formula  symmetry  functional  result
Zn₂NiCu  #123  rMS-RPBEl  unit cell volume (4 atoms) 48.88 Å³
Pb2AlNbO6  P4/mmm  PET-OMAD-S+D3(BJ) (machine-learned potential)  unit cell volume 119.1 Å³; number of formula units Z 1